Crystal & Space group & Functional & Density [g/cm³] & Energy above competing phases [meV/atom] & Cohesive energy [eV/atom] \\
\hline
RuMgO$_4$ & I4$_1$md, No. 109 & r²SCAN & 4.91 & 76 & 4.80 \\